With r²SCAN, we obtain for Mg₂FeO₃ in No. 2 a mean Fe spin magnetic moment including the spin polarization it induces of 3.95 Bohr magnetons. Calculations on Nb7Ni6 in R-3m with r²SCAN yield a mean Ni spin magnetic moment including the spin polarization it induces of 0.21 Bohr magnetons.